Formula	Symmetry	Theory	Result
Ba5 Mn2 O9	Imm2	r²SCAN+U	conventional cell volume 513.6 Å³; number of atoms in the cell 32
LaPd2Au2Ag	Imm2	PET-MAD-S 1.6 (machine-learned potential)	unit cell volume 235.6 Å³; number of atoms in the cell 12
dhcp Pd	P63/mmc	DFT-PBEsol	unit cell volume (4 atoms) 58.56 Å³
Bi1 Ga1 N4 Sc2	C2/m	DFT-PBEsol	cell volume (Z = 2) 195.5 Å³; volume per atom 12.22 Å³
Cl2 S1 Zn2	P-3m1	optB88-vdW	unit cell volume (Z = 1) 98.15 Å³; volume per atom 19.63 Å³
C3FN	P21/m	HSE06+D3	cell volume 163.4 Å³; number of atoms in the cell 10
Al1 Ga1 In1 P3	P3m1	PET-OMAD-S+D3(BJ) (machine-learned potential)	cell volume (6 atoms) 128.1 Å³; volume per atom 21.35 Å³
Be1 Cu2 Li3	P-3m1	DFT-r2SCAN	volume of the unit cell 73.14 Å³; number of atoms in the cell 6
Rh5 Sm1	F-43m	DFT-PBE	volume of the conventional unit cell (Z = 4) 402.7 Å³
Cd3 Hg1 Se4	R3m	SevenNet-0 (machine-learned potential)	unit cell volume (hexagonal axes) 724.6 Å³; number of formula units Z 3
Al1 As4 Ga1 In2	Cm	PET-OMAD-S (machine-learned potential)	cell volume (16 atoms) 408.2 Å³
Hg1 Se2 Te2 Zn3	Cm	Stillinger-Weber (force field)	unit cell volume (16 atoms) 428.2 Å³